We ran r²SCAN+rVV10 on rock-salt SrSe in Fm-3m and found that its heat capacity at 50 K and constant volume is 21.0 J/(mol K), its heat capacity at 100 K and constant volume is 38.8 J/(mol K), its heat capacity at 200 K and constant volume is 46.6 J/(mol K), its heat capacity at 298 K and constant volume is 48.4 J/(mol K), its heat capacity at 600 K and constant volume is 49.6 J/(mol K) and its heat capacity at 1000 K and constant volume is 49.8 J/(mol K). We ran r²SCAN on PrNaO2 in I4_1/amd and found that its heat capacity at 50 K and constant volume is 17.2 J/(mol K), its heat capacity at 100 K and constant volume is 44.0 J/(mol K), its heat capacity at 200 K and constant volume is 74.8 J/(mol K), its heat capacity at 298 K and constant volume is 86.8 J/(mol K), its heat capacity at 600 K and constant volume is 96.0 J/(mol K) and its heat capacity at 1000 K and constant volume is 98.4 J/(mol K). We ran r²SCAN+U on V4CoCuO12 in P1 and found that its heat capacity at 50 K and constant volume is 59 J/(mol K), its heat capacity at 100 K and constant volume is 151 J/(mol K), its heat capacity at 200 K and constant volume is 266 J/(mol K), its heat capacity at 298 K and constant volume is 328 J/(mol K), its heat capacity at 600 K and constant volume is 405 J/(mol K) and its heat capacity at 1000 K and constant volume is 432 J/(mol K). We ran r²SCAN on B2 CoHf and found that its heat capacity at 50 K and constant volume is 14.6 J/(mol K), its heat capacity at 100 K and constant volume is 34.0 J/(mol K), its heat capacity at 200 K and constant volume is 45.0 J/(mol K), its heat capacity at 298 K and constant volume is 47.6 J/(mol K), its heat capacity at 600 K and constant volume is 49.4 J/(mol K) and its heat capacity at 1000 K and constant volume is 49.6 J/(mol K). When V2Mg2BaO8 in R-3 is calculated with r²SCAN, the heat capacity at 50 K and constant volume is 36 J/(mol K), the heat capacity at 100 K and constant volume is 99 J/(mol K), the heat capacity at 200 K and constant volume is 188 J/(mol K), the heat capacity at 298 K and constant volume is 238 J/(mol K), the heat capacity at 600 K and constant volume is 295 J/(mol K) and the heat capacity at 1000 K and constant volume is 312 J/(mol K). When Ho4Na5Si4O16F in I-4 is calculated with r²SCAN, the heat capacity at 50 K and constant volume is 93 J/(mol K), the heat capacity at 100 K and constant volume is 255 J/(mol K), the heat capacity at 200 K and constant volume is 450 J/(mol K), the heat capacity at 298 K and constant volume is 552 J/(mol K), the heat capacity at 600 K and constant volume is 678 J/(mol K) and the heat capacity at 1000 K and constant volume is 720 J/(mol K). When GaFeLa3S7 in P6_3 is calculated with r²SCAN, the heat capacity at 50 K and constant volume is 82 J/(mol K), the heat capacity at 100 K and constant volume is 175 J/(mol K), the heat capacity at 200 K and constant volume is 253 J/(mol K), the heat capacity at 298 K and constant volume is 277 J/(mol K), the heat capacity at 600 K and constant volume is 293 J/(mol K) and the heat capacity at 1000 K and constant volume is 298 J/(mol K). We ran r²SCAN on YLiKF5 in P2_1/c and found that its heat capacity at 50 K and constant volume is 30.4 J/(mol K), its heat capacity at 100 K and constant volume is 83.2 J/(mol K), its heat capacity at 200 K and constant volume is 146.4 J/(mol K), its heat capacity at 298 K and constant volume is 171.2 J/(mol K), its heat capacity at 600 K and constant volume is 192.0 J/(mol K) and its heat capacity at 1000 K and constant volume is 196.8 J/(mol K). We ran r²SCAN+U+rVV10 on FeOF3 in P-1 and found that its heat capacity at 50 K and constant volume is 28.5 J/(mol K), its heat capacity at 100 K and constant volume is 55.5 J/(mol K), its heat capacity at 200 K and constant volume is 88.0 J/(mol K), its heat capacity at 298 K and constant volume is 102.5 J/(mol K), its heat capacity at 600 K and constant volume is 116.5 J/(mol K) and its heat capacity at 1000 K and constant volume is 121.5 J/(mol K). When BaGeTeO6 in P312 is calculated with r²SCAN, the heat capacity at 50 K and constant volume is 30.6 J/(mol K), the heat capacity at 100 K and constant volume is 67.5 J/(mol K), the heat capacity at 200 K and constant volume is 126.9 J/(mol K), the heat capacity at 298 K and constant volume is 164.7 J/(mol K), the heat capacity at 600 K and constant volume is 205.2 J/(mol K) and the heat capacity at 1000 K and constant volume is 216.9 J/(mol K). We ran r²SCAN+rVV10 on ZnAg2SiTe4 in I-42m and found that its heat capacity at 50 K and constant volume is 93.6 J/(mol K), its heat capacity at 100 K and constant volume is 148.0 J/(mol K), its heat capacity at 200 K and constant volume is 181.6 J/(mol K), its heat capacity at 298 K and constant volume is 190.4 J/(mol K), its heat capacity at 600 K and constant volume is 196.8 J/(mol K) and its heat capacity at 1000 K and constant volume is 198.4 J/(mol K). When Sc2TiO5 in Cmc21 is calculated with r²SCAN, the heat capacity at 50 K and constant volume is 12.0 J/(mol K), the heat capacity at 100 K and constant volume is 48.8 J/(mol K), the heat capacity at 200 K and constant volume is 113.6 J/(mol K), the heat capacity at 298 K and constant volume is 148.0 J/(mol K), the heat capacity at 600 K and constant volume is 183.2 J/(mol K) and the heat capacity at 1000 K and constant volume is 193.6 J/(mol K). When Bi2SrLi4 in R-3m is calculated with r²SCAN, the heat capacity at 50 K and constant volume is 58.8 J/(mol K), the heat capacity at 100 K and constant volume is 101.5 J/(mol K), the heat capacity at 200 K and constant volume is 144.2 J/(mol K), the heat capacity at 298 K and constant volume is 158.9 J/(mol K), the heat capacity at 600 K and constant volume is 170.8 J/(mol K) and the heat capacity at 1000 K and constant volume is 172.9 J/(mol K). We ran r²SCAN on GaRhS3 in Pnma and found that its heat capacity at 50 K and constant volume is 19.5 J/(mol K), its heat capacity at 100 K and constant volume is 52.5 J/(mol K), its heat capacity at 200 K and constant volume is 94.0 J/(mol K), its heat capacity at 298 K and constant volume is 109.0 J/(mol K), its heat capacity at 600 K and constant volume is 120.5 J/(mol K) and its heat capacity at 1000 K and constant volume is 123.0 J/(mol K). When zinc-blende HgSe in F-43m is calculated with r²SCAN+rVV10, the heat capacity at 50 K and constant volume is 27.0 J/(mol K), the heat capacity at 100 K and constant volume is 40.2 J/(mol K), the heat capacity at 200 K and constant volume is 47.0 J/(mol K), the heat capacity at 298 K and constant volume is 48.6 J/(mol K), the heat capacity at 600 K and constant volume is 49.6 J/(mol K) and the heat capacity at 1000 K and constant volume is 49.8 J/(mol K). As measured, it has a heat capacity of 49.8 J/(mol K) (300 K). We ran r²SCAN on L12 Ag3Mg and found that its heat capacity at 50 K and constant volume is 43.6 J/(mol K), its heat capacity at 100 K and constant volume is 75.2 J/(mol K), its heat capacity at 200 K and constant volume is 92.0 J/(mol K), its heat capacity at 298 K and constant volume is 96.0 J/(mol K), its heat capacity at 600 K and constant volume is 98.8 J/(mol K) and its heat capacity at 1000 K and constant volume is 99.6 J/(mol K). When TiCaN2 in Pmmn is calculated with r²SCAN, the heat capacity at 50 K and constant volume is 9.2 J/(mol K), the heat capacity at 100 K and constant volume is 30.4 J/(mol K), the heat capacity at 200 K and constant volume is 60.0 J/(mol K), the heat capacity at 298 K and constant volume is 75.2 J/(mol K), the heat capacity at 600 K and constant volume is 92.0 J/(mol K) and the heat capacity at 1000 K and constant volume is 96.8 J/(mol K). When BaSr2F6 in I4/mmm is calculated with r²SCAN, the heat capacity at 50 K and constant volume is 43.2 J/(mol K), the heat capacity at 100 K and constant volume is 118.8 J/(mol K), the heat capacity at 200 K and constant volume is 185.4 J/(mol K), the heat capacity at 298 K and constant volume is 205.2 J/(mol K), the heat capacity at 600 K and constant volume is 219.6 J/(mol K) and the heat capacity at 1000 K and constant volume is 222.3 J/(mol K). When ordered SrCd0.5Zn0.5OS in P3m1 is calculated with r²SCAN, the heat capacity at 50 K and constant volume is 26.4 J/(mol K), the heat capacity at 100 K and constant volume is 53.6 J/(mol K), the heat capacity at 200 K and constant volume is 79.6 J/(mol K), the heat capacity at 298 K and constant volume is 89.2 J/(mol K), the heat capacity at 600 K and constant volume is 96.8 J/(mol K) and the heat capacity at 1000 K and constant volume is 98.8 J/(mol K). When V3AlC in Cmcm is calculated with r²SCAN, the heat capacity at 50 K and constant volume is 9.0 J/(mol K), the heat capacity at 100 K and constant volume is 39.0 J/(mol K), the heat capacity at 200 K and constant volume is 79.5 J/(mol K), the heat capacity at 298 K and constant volume is 98.0 J/(mol K), the heat capacity at 600 K and constant volume is 116.5 J/(mol K) and the heat capacity at 1000 K and constant volume is 121.5 J/(mol K). We ran r²SCAN on SnLa2CaO6 in R-3 and found that its heat capacity at 50 K and constant volume is 45 J/(mol K), its heat capacity at 100 K and constant volume is 99 J/(mol K), its heat capacity at 200 K and constant volume is 170 J/(mol K), its heat capacity at 298 K and constant volume is 204 J/(mol K), its heat capacity at 600 K and constant volume is 236 J/(mol K) and its heat capacity at 1000 K and constant volume is 244 J/(mol K). When ScInSe2 in R-3m is calculated with r²SCAN+rVV10, the heat capacity at 50 K and constant volume is 44.8 J/(mol K), the heat capacity at 100 K and constant volume is 74.8 J/(mol K), the heat capacity at 200 K and constant volume is 92.0 J/(mol K), the heat capacity at 298 K and constant volume is 96.0 J/(mol K), the heat capacity at 600 K and constant volume is 98.8 J/(mol K) and the heat capacity at 1000 K and constant volume is 99.6 J/(mol K). We ran r²SCAN on Pd4S in P-42_1c and found that its heat capacity at 50 K and constant volume is 45.0 J/(mol K), its heat capacity at 100 K and constant volume is 86.0 J/(mol K), its heat capacity at 200 K and constant volume is 111.5 J/(mol K), its heat capacity at 298 K and constant volume is 118.5 J/(mol K), its heat capacity at 600 K and constant volume is 123.0 J/(mol K) and its heat capacity at 1000 K and constant volume is 124.0 J/(mol K). In experiments on it, the heat capacity is 27.48 cal/(mol K) (298.15 K, adiabatic calorimetry). We ran r²SCAN on IrCa3O6 in R-3 and found that its heat capacity at 50 K and constant volume is 23 J/(mol K), its heat capacity at 100 K and constant volume is 76 J/(mol K), its heat capacity at 200 K and constant volume is 156 J/(mol K), its heat capacity at 298 K and constant volume is 195 J/(mol K), its heat capacity at 600 K and constant volume is 233 J/(mol K) and its heat capacity at 1000 K and constant volume is 243 J/(mol K). When CoMgSiO4 in Pnma is calculated with r²SCAN+U, the heat capacity at 50 K and constant volume is 9.8 J/(mol K), the heat capacity at 100 K and constant volume is 39.9 J/(mol K), the heat capacity at 200 K and constant volume is 91.7 J/(mol K), the heat capacity at 298 K and constant volume is 121.1 J/(mol K), the heat capacity at 600 K and constant volume is 156.1 J/(mol K) and the heat capacity at 1000 K and constant volume is 167.3 J/(mol K). When KSnSO4F in P-1 is calculated with r²SCAN, the heat capacity at 50 K and constant volume is 48.8 J/(mol K), the heat capacity at 100 K and constant volume is 88.8 J/(mol K), the heat capacity at 200 K and constant volume is 126.4 J/(mol K), the heat capacity at 298 K and constant volume is 148.0 J/(mol K), the heat capacity at 600 K and constant volume is 179.2 J/(mol K) and the heat capacity at 1000 K and constant volume is 191.2 J/(mol K). When Na3Mn2SbO6 in C2/m is calculated with r²SCAN+U, the heat capacity at 50 K and constant volume is 30 J/(mol K), the heat capacity at 100 K and constant volume is 102 J/(mol K), the heat capacity at 200 K and constant volume is 200 J/(mol K), the heat capacity at 298 K and constant volume is 245 J/(mol K), the heat capacity at 600 K and constant volume is 283 J/(mol K) and the heat capacity at 1000 K and constant volume is 293 J/(mol K). We ran r²SCAN on SmPS4 in I4_1/acd and found that its heat capacity at 50 K and constant volume is 35.4 J/(mol K), its heat capacity at 100 K and constant volume is 74.4 J/(mol K), its heat capacity at 200 K and constant volume is 112.2 J/(mol K), its heat capacity at 298 K and constant volume is 128.4 J/(mol K), its heat capacity at 600 K and constant volume is 143.4 J/(mol K) and its heat capacity at 1000 K and constant volume is 147.6 J/(mol K). When TeSe in P1 is calculated with r²SCAN+rVV10, the heat capacity at 50 K and constant volume is 25.6 J/(mol K), the heat capacity at 100 K and constant volume is 40.0 J/(mol K), the heat capacity at 200 K and constant volume is 47.0 J/(mol K), the heat capacity at 298 K and constant volume is 48.6 J/(mol K), the heat capacity at 600 K and constant volume is 49.6 J/(mol K) and the heat capacity at 1000 K and constant volume is 49.8 J/(mol K). We ran r²SCAN on Sn2Ir in Fm-3m and found that its heat capacity at 50 K and constant volume is 31.8 J/(mol K), its heat capacity at 100 K and constant volume is 57.6 J/(mol K), its heat capacity at 200 K and constant volume is 69.9 J/(mol K), its heat capacity at 298 K and constant volume is 72.6 J/(mol K), its heat capacity at 600 K and constant volume is 74.4 J/(mol K) and its heat capacity at 1000 K and constant volume is 74.7 J/(mol K). When TiVO4 in C2/m is calculated with r²SCAN+U, the heat capacity at 50 K and constant volume is 9.6 J/(mol K), the heat capacity at 100 K and constant volume is 36.6 J/(mol K), the heat capacity at 200 K and constant volume is 82.8 J/(mol K), the heat capacity at 298 K and constant volume is 108.6 J/(mol K), the heat capacity at 600 K and constant volume is 136.2 J/(mol K) and the heat capacity at 1000 K and constant volume is 144.6 J/(mol K). When Ga2ZrI6 in R-3 is calculated with r²SCAN+rVV10, the heat capacity at 50 K and constant volume is 143.1 J/(mol K), the heat capacity at 100 K and constant volume is 195.3 J/(mol K), the heat capacity at 200 K and constant volume is 216.0 J/(mol K), the heat capacity at 298 K and constant volume is 220.5 J/(mol K), the heat capacity at 600 K and constant volume is 223.2 J/(mol K) and the heat capacity at 1000 K and constant volume is 224.1 J/(mol K).